First-principles data

crystal	symmetry	theory	result	measured
ZnO	P3m1	r2SCAN meta-GGA	E_hull 6 meV per atom; cohesive energy of the solid 3.79 eV atom⁻¹; density 5.73 g/cc	ZnO (hexagonal, P63mc): density 5606 kg/m³ (293 K); ZnO (wurtzite, P63mc): cohesive energy 3.76 eV per atom
OsFeO4	I4_1md	r2SCAN+U	E_hull 6 meV per atom; density 8.06 g/cc; formation energy E_f calculated with spin–orbit coupling (SOC) -1.429 eV atom⁻¹	-
TlPuVO6	C2	r2SCAN+U	E_hull 90 meV per atom; density 6.00 g/cc	-
RbYbI3	Pnma	r2SCAN+rVV10	E_hull 0.0 meV per atom; cohesive energy of the solid 3.24 eV atom⁻¹; density 5.27 g/cc; formation energy E_f calculated with spin–orbit coupling (SOC) -1.714 eV atom⁻¹	-